Simulation summary

Crystal & Symmetry & Theory & Remark & Result \\
\hline
Pd & #139 & EAM (force field) & doubtful: it relaxed to a cell whose proportions differ from the given one's by over 8% & cell volume V 29.41 Å³; number of atoms in the cell 2 \\
Li2BaSrBr6 & Pm & BEEF-vdW & - & conventional cell volume (10 atoms) 305.4 Å³ \\
NaZnGe & P63/mmc & r2SCAN & - & volume of the unit cell 116.3 Å³; number of formula units Z 2 \\
Ti$_{8}$C$_{6}$SbAs & #10 & r2SCAN & - & unit cell volume (Z = 1) 195.7 Å³; volume per atom 12.23 Å³ \\
rock-salt SnSe & Fm-3m & RPBE & - & unit cell volume (8 atoms) 230.3 Å³ \\
TiNbGe & #139 & OFR2 & - & unit cell volume (12 atoms) 200.2 Å³ \\
ScBS$_{3}$ & #167 & LDA & - & volume of the conventional unit cell (hexagonal axes, Z = 6) 544.6 Å³; volume per atom 18.15 Å³ \\
Na$_{2}$Sb$_{2}$SeS$_{3}$ & #12 & HSE06 & - & unit cell volume 763.5 Å³; number of formula units Z 4; volume per atom 23.86 Å³ \\